First-principles data

| formula | space group | functional | result |
|---|---|---|---|
| TiRh₃Al₂ | P4/mmm, no. 123 | r²SCAN | wavelength (dip in reflectance) 520 nm; reflectance (dip in reflectance) 39 % |
| Cu₂Se | C2/m, no. 12 | r2SCAN+rVV10 | exfoliation energy 25.6 meV/Å²; exfoliation energy 61 meV/atom; layer states at Fermi level 0.16 per eV per atom; layer band overlap 0.19 eV; layer work function 4.66 eV |
| CaLa₄Au₅ | P4/mmm, no. 123 | r²SCAN | colour CIELAB (L*) 84; colour CIELAB (a*) -9; colour CIELAB (b*) 21; colour CIELAB (C*) 23 |
| CaPbCdO2Cl2 | Cm | r²SCAN | electron effective mass 1.00 m_e |